BaPtS6 (P-1, no. 2); PET-OMat-S+D3(BJ) (machine-learned potential); cell volume (Z = 1): 232.3 Å³
ZrGe2Si3O12 (P1); MACE-MPA-0+D3(BJ) (machine-learned potential); cell volume: 242.1 Å³; number of atoms in the cell: 18